Computed values

Crystal	Space group	Functional	Result
LaO (lanthanum monoxide)	#225	GGA-PBEsol	mean linear thermal expansion coefficient at 300 K 9.614 10⁻⁶/K; mean Grüneisen parameter at 300 K 1.785; heat capacity at constant pressure at 300 K 46.12 J/(mol K); entropy at 298.15 K 56.58 J/(mol K)
ordered Sr2.5Ca1.5Mn3FeO12	#6	r2SCAN+U	energy above hull 41 meV/atom; states at Fermi level 0.06 per eV per atom; unenhanced Sommerfeld coefficient 3.0 mJ/(mol K²); density 5.27 g/cm³